Calculated properties

CaAgAl₄ [Cmcm] was studied in r²SCAN, where its C11 equals 127 GPa, its C12 equals 36.5 GPa, its C13 equals 49.1 GPa, its C22 equals 165 GPa, its C23 equals 41.7 GPa and its C33 equals 108 GPa.
Within r²SCAN, Pd₂AgAl₈ [C2/m] is found to have a C46 of -7.0 GPa.
Within r²SCAN+rVV10, PtGe₂Te₂Se₂ [C2/m] is found to have a C46 of -10.4 GPa.
Within r²SCAN+U, Ba6Mn5O16 [Cmce] is found to have a C44 of 69.1 GPa, a C55 of 45.6 GPa and a C66 of 41.9 GPa.
HgZnS2 [P3m1] was studied in r²SCAN, where its C11 equals 89.8 GPa, its C12 equals 49.3 GPa, its C13 equals 46.8 GPa, its C33 equals 130 GPa, its C44 equals 19.3 GPa and its C14 equals 0.2 GPa.
Within r²SCAN, MgAl₄O₇ [C2/c] is found to have a C44 of 85.6 GPa, a C55 of 75.2 GPa, a C66 of 37.6 GPa, a C15 of 13.7 GPa, a C25 of 8.8 GPa and a C35 of -37.1 GPa.
Within r²SCAN, Zr₃Co₂PdAl₃ [P-62m] is found to have a C11 of 223 GPa, a C12 of 78.3 GPa, a C13 of 123 GPa, a C33 of 166 GPa and a C44 of 99.1 GPa.
Within r²SCAN+rVV10, C4H12N2S2Zn [C2/c] is found to have a C44 of 3.2 GPa, a C55 of 4.4 GPa, a C66 of 5.4 GPa, a C15 of 3.4 GPa, a C25 of -0.9 GPa and a C35 of -0.4 GPa.
Y3Pd3Cu [Imm2] was studied in r²SCAN, where its C44 equals 27.0 GPa, its C55 equals 21.2 GPa and its C66 equals 40.4 GPa.
C₇H₇BrN₂O [P-1] was studied in r²SCAN+rVV10, where its C24 equals 1.4 GPa, its C25 equals 2.2 GPa, its C26 equals -1.3 GPa, its C34 equals -0.8 GPa, its C35 equals 4.4 GPa and its C36 equals -0.1 GPa.
Within r²SCAN+U, MnCr₂SnO₆ [R3] is found to have a C11 of 340 GPa, a C12 of 158 GPa, a C13 of 134 GPa, a C33 of 267 GPa, a C44 of 101 GPa and a C14 of -3.7 GPa.
YCrF₆ [C2/m] was studied in r²SCAN+U+rVV10 (remark: elastically unstable), where its C46 equals 16.4 GPa.
CaGa₂SnO₆ [R-3] was studied in r²SCAN, where its C15 equals -12.9 GPa.
Sr2MgSn2 [C2/m] was studied in r²SCAN, where its C44 equals 27.5 GPa, its C55 equals 31.7 GPa, its C66 equals 28.8 GPa, its C15 equals -1.1 GPa, its C25 equals 3.4 GPa and its C35 equals -3.9 GPa.
Within r²SCAN and HSE06, GdNiSb [F-43m] is found to have a C11 of 202 GPa, a C12 of 42.1 GPa and a C44 of 45.4 GPa.
Within r²SCAN+rVV10, BaS2 [C2/c] is found to have a C44 of 23.7 GPa, a C55 of 8.9 GPa, a C66 of 11.5 GPa, a C15 of -2.0 GPa, a C25 of 0.5 GPa and a C35 of 0.4 GPa.
Within r²SCAN, SrGa₃(BO₃)₄ [R32] is found to have a C11 of 317 GPa, a C12 of 186 GPa, a C13 of 103 GPa, a C33 of 193 GPa, a C44 of 53.0 GPa and a C14 of 14.7 GPa.
Within r²SCAN, MgPt₆Al₈ [R-3] is found to have a C15 of -7.6 GPa.
Within r²SCAN, Ti₂NbGe₂ [P4/mbm] is found to have a C11 of 297 GPa, a C12 of 113 GPa, a C13 of 100 GPa, a C33 of 208 GPa, a C44 of 105 GPa and a C66 of 97.0 GPa.
Na₃Ni(CO₃)(PO₄) [P2₁/m] was studied in r²SCAN+U, where its C46 equals 1.0 GPa.
Sc2CoSn2 [I41/amd] was studied in r²SCAN, where its C11 equals 173 GPa, its C12 equals 55.1 GPa, its C13 equals 52.0 GPa, its C33 equals 140 GPa, its C44 equals 44.2 GPa and its C66 equals 65.2 GPa.
Within r²SCAN, CaCuGa₂Al [I-4m2] is found to have a C11 of 117 GPa, a C12 of 33.2 GPa, a C13 of 60.5 GPa, a C33 of 127 GPa, a C44 of 44.7 GPa and a C66 of 39.1 GPa.
CoIr₃ [Pmmm] was studied in r²SCAN, where its C44 equals 216 GPa, its C55 equals 121 GPa and its C66 equals 251 GPa.
Within r²SCAN, Sr3MgIr2O9 [P-3m1] is found to have a C11 of 267 GPa, a C12 of 102 GPa, a C13 of 107 GPa, a C33 of 267 GPa, a C44 of 88.7 GPa and a C14 of -7.3 GPa.
C12H10Br3N2Sb [P-1] was studied in r²SCAN+rVV10, where its C24 equals 0.0 GPa, its C25 equals 1.0 GPa, its C26 equals 21.5 GPa, its C34 equals -0.1 GPa, its C35 equals 0.6 GPa and its C36 equals -2.5 GPa.
ZnPdF₄ [C2/c] was studied in r²SCAN, where its C11 equals 151 GPa, its C12 equals 66.9 GPa, its C13 equals 82.3 GPa, its C22 equals 114 GPa, its C23 equals 82.5 GPa and its C33 equals 145 GPa.
Within r²SCAN, SrPdPtSn [R3m] is found to have a C11 of 155 GPa, a C12 of 74.5 GPa, a C13 of 29.8 GPa, a C33 of 81.0 GPa, a C44 of 17.0 GPa and a C14 of -1.2 GPa.
Within r²SCAN, CaTiGe₃ [P6₃/mmc] is found to have a C11 of 155 GPa, a C12 of 68.2 GPa, a C13 of 45.8 GPa, a C33 of 120 GPa and a C44 of 41.1 GPa.
Within r²SCAN+rVV10, C14H14N8NiO2 [P21/c] is found to have a C46 of -8.1 GPa.
Within r²SCAN+U, Na₂CoSi₄O₁₀ [P-1] is found to have a C44 of 31.1 GPa, a C55 of 35.6 GPa, a C66 of 37.6 GPa, a C14 of 2.1 GPa, a C15 of -10.7 GPa and a C16 of -7.3 GPa.
K₂SrVB₅O₁₂ [P2₁] was studied in r²SCAN, where its C46 equals 3.6 GPa.
CaLaY4 [C2/m] was studied in r²SCAN, where its C44 equals 21.3 GPa, its C55 equals 18.3 GPa, its C66 equals 21.4 GPa, its C15 equals 3.6 GPa, its C25 equals -5.6 GPa and its C35 equals 1.6 GPa.